Computed values

PET-OMat-S (machine-learned potential) gives Ru3WNi2Cu2Al8 (space group Fmmm) (remark: doubtful: the cell and its end members may not have kept one structure) an energy of mixing from Ru2NiCuAl4 and W2NiCuAl4 in the Pmmm structure of 67.51 meV/atom.